First-principles data

Within r2SCAN+rVV10, Cs2RbGaBi2 (Ibam) is found to have an electron mass (along a) of 0.097 m_e, an electron mass (along c) of 0.11 m_e and an electron mass (along b) of 0.16 m_e.
Within SCAN+rVV10, ScY2LuO6 (P3m1) is found to have a mean electron mass of 1.18 electron masses.
Ba6Rh2AsI3 (C2/m) was studied in r2SCAN+rVV10, where its electrons per atom (filled shells, Ba 5p) equals 6.0, its band centre from the valence band top (filled shells, Ba 5p) equals -13.03 eV, its electrons per atom (filled shells, Rh 4d) equals 9.2, its band centre from the valence band top (filled shells, Rh 4d) equals -0.63 eV, its electrons per atom (filled shells, As 4s) equals 1.8 and its band centre from the valence band top (filled shells, As 4s) equals -8.61 eV.
Within r2SCAN meta-GGA, SrCa5P3At3 (Cm) (at 3 GPa) is found to have a lowest optical phonon at the zone centre (negative if imaginary) of 59.34 cm⁻¹, a mean electronic relative permittivity of 5.931 and a long-wavelength refractive index (mean over directions) of 2.435.
Within r2SCAN+rVV10, the (10-12) surface of 1T-vanadium(IV) sulfide (S termination above V) is found to have a surface energy of 0.4 J/m².
Within PET-MAD-S 1.6+D3(BJ) (machine-learned potential), Rb2AgAuTe2 (P-6m2) is found to have a shear modulus (Hill average) of 17.21 GPa, a Young's modulus (Hill average) of 43.40 GPa, an elastic constant C11 of 77.29 GPa, an elastic constant C12 of 36.91 GPa, an elastic constant C13 of 13.37 GPa and an elastic constant C33 of 30.74 GPa.
GaGe2Sb (R3m) was studied in r2SCAN meta-GGA, where its energy of formation equals -0.1 eV per atom.
MnSc2S2Se2 (P1) was studied in SevenNet-l3i5 (machine-learned potential), where its lowest optical phonon at the zone centre (negative if imaginary) equals 68.40 cm⁻¹.